First-principles data

We ran r2SCAN meta-GGA on Ni$_{3}$Rh$_{3}$Zn [R$\bar{3}$] and found that its net magnetization is 0.62 μB per atom.

When H$_{2}$O$_{6}$P$_{2}$RbV [Cmc2$_{1}$] is calculated with r2SCAN+U, the net magnetization is 0.17 μB per atom.

We ran r2SCANh on Sr7PbTa16O48 [Cm] and found that its net magnetization is 0.00 μB per atom.

When AgCuO$_{8}$Pu$_{2}$ [P$\bar{1}$] is calculated with r2SCAN meta-GGA, the net magnetization is 0.00 μB per atom.

We ran r2SCAN meta-GGA on BaCo$_{4}$Pt$_{2}$ [P$\bar{3}$] (remark: the magnetic order is undecided) and found that its net magnetization is 1.06 μB per atom.

We ran r2SCAN meta-GGA on Ca6RuO8 [Fm-3m] and found that its net magnetization is 0.00 μB per atom.

When F$_{7}$Na$_{3}$Sc [Cm] is calculated with r2SCAN meta-GGA, the net magnetization is 0.09 μB per atom.

When CrPd$_{2}$Te$_{4}$ [C2/m] (up-up-down-down antiferromagnetic order) is calculated with r2SCAN meta-GGA, the net magnetization is 0.00 μB per atom.

When N$_{4}$VZr$_{4}$ [I4/m] is calculated with r2SCAN meta-GGA, the net magnetization is 0.00 μB per atom.

We ran r2SCAN meta-GGA on InScTe$_{3}$ [C2/m] and found that its net magnetization is 0.00 μB per atom.

When Cs$_{2}$Np$_{2}$PuTe$_{6}$ [C2/m] is calculated with r2SCAN+rVV10, the net magnetization is 1.09 μB per atom.

When CdAlSbTe [R3m] is calculated with HSE06 hybrid DFT, the net magnetization is 0.00 μB per atom.